Computed values

ZrSi$_5$N$_8$ (R$\bar{3}$m, rhombohedral) by GFN1-xTB (tight binding) → cell volume V (hexagonal axes) 398.3 Å³, number of atoms in the cell 42
Y$_6$PtNi$_{12}$Au$_4$ (Im$\bar{3}$m, cubic) by DFT (PBE) → cell volume V (46 atoms) 763.1 Å³, volume per atom 16.59 Å³
Cs2BrI (P4/mmm) by DFT (PBEsol) → cell volume V 206.8 Å³, number of formula units Z 1
Mn$_4$S$_3$Se (Cm, monoclinic) by r2SCAN+rVV10 (remark: not the ground state) → cell volume V 368.7 Å³, number of formula units Z 2
ZrPtNi$_2$Si$_4$ (Pm, monoclinic) by SevenNet-l3i5 (machine-learned potential) (remark: doubtful: it relaxed to a cell whose proportions differ from the given one's by over 8%) → cell volume V (Z = 1) 115.5 Å³
Cs$_3$AgAuI (I4/mmm, tetragonal) by DFT (r2SCAN) → cell volume V 1058 Å³, number of atoms in the cell 24, volume per atom 44.08 Å³
Ca$_4$IrIn (C2/c, monoclinic) by DFT (r2SCAN) → cell volume V 707.8 Å³, number of atoms in the cell 24
Mn$_6$Ga$_2$C (P4/mmm, tetragonal) by DFT (r2SCAN) → cell volume V 120.0 Å³, number of formula units Z 1
CsCl-type RhIn (Pm-3m) by DFT (PBEsol) → cell volume V (2 atoms) 32.32 Å³
AuPb$_4$ (Ccce, orthorhombic) by EAM (force field) → cell volume V 595.9 Å³, number of atoms in the cell 20
NbW (Cmmm, orthorhombic) by DFT (r2SCAN) → cell volume V 67.07 Å³, number of atoms in the cell 4
ordered PtGe$_{0.25}$Si$_{0.75}$ (Pm, monoclinic) by PET-OMat-S (machine-learned potential) → cell volume V 125.6 Å³, number of atoms in the cell 8
HfVSi (P4/nmm, tetragonal) by DFT (r2SCAN) → cell volume V (Z = 2) 95.04 Å³
Y$_2$Mg$_3$Ru$_2$ (C2/m, monoclinic) by DFT (r2SCAN) → cell volume V (Z = 2) 305.5 Å³, volume per atom 21.82 Å³
BaPd$_2$Ge$_2$ (P4/nmm, tetragonal) by DFT (r2SCAN) → cell volume V (10 atoms) 211.5 Å³
CdSi2 (R-3m) by MACE-MPA-0 (machine-learned potential) → cell volume V (hexagonal axes) 185.4 Å³, number of formula units Z 3
CsPH (P1) by SevenNet-0 (machine-learned potential) (remark: doubtful: it relaxed to a cell whose proportions differ from the given one's by over 8%) → cell volume V (6 atoms) 208.4 Å³
Y$_3$NO$_3$ (R$\bar{3}$m, rhombohedral) by PET-OMAD-S (machine-learned potential) → cell volume V (hexagonal axes, 42 atoms) 645.3 Å³
ordered BSi$_{0.5}$Ge$_{1.5}$P (C2, monoclinic) by WC → cell volume V (16 atoms) 261.7 Å³
K2WAgF6 (potassium tungsten silver fluoride) (No. 225) by DFT (PBEsol) → cell volume V (Z = 4) 695.3 Å³, volume per atom 17.38 Å³
Sc3N2Se (P63/mmc) by DFT (r2SCAN) → cell volume V (12 atoms) 167.3 Å³, volume per atom 13.94 Å³
In$_3$GaSe$_2$S$_2$ (P3m1, trigonal) by PBE+D3(BJ) → cell volume V 212.2 Å³, number of formula units Z 1, volume per atom 26.52 Å³
PbSiGe$_2$ (P3m1, trigonal) by DFT (PBE) → cell volume V (Z = 1) 108.2 Å³, volume per atom 27.05 Å³
WCo$_4$Pt (F$\bar{4}$3m, cubic) by DFT (r2SCAN) (remark: doubtful) → cell volume V (Z = 4) 292.4 Å³
ThB$_2$O$_5$ (Pnc2, orthorhombic) by hybrid DFT (HSE06) → cell volume V 143.0 Å³, number of atoms in the cell 16, volume per atom 8.940 Å³
ordered Cd$_{0.5}$Zn$_{0.5}$Br$_2$ (I4$_1$cd, tetragonal) by r2SCAN+rVV10 → cell volume V 2940 Å³, number of atoms in the cell 96
CuInF$_6$ (R$\bar{3}$, rhombohedral) by r2SCAN+U → cell volume V (hexagonal axes) 298.3 Å³, number of formula units Z 3
Sc2N (Fd-3m) by DFT (r2SCAN) → cell volume V (Z = 16) 763.2 Å³, volume per atom 15.90 Å³
K$_3$MgGa$_8$ (I$\bar{4}$m2, tetragonal) by DFT (PBEsol) → cell volume V (24 atoms) 598.6 Å³
Tl$_3$Mn$_2$GeCl$_9$ (P$\bar{3}$m1, trigonal) by r2SCAN+U+rVV10 → cell volume V 386.6 Å³, number of formula units Z 1
Hg$_7$S$_2$Te$_5$ (R3m, rhombohedral) by BEEF-vdW → cell volume V (hexagonal axes) 1481 Å³, number of formula units Z 3
Tm2Ni7AsP3 (Pmn21) by DFT (PBE) → cell volume V 350.0 Å³, number of atoms in the cell 26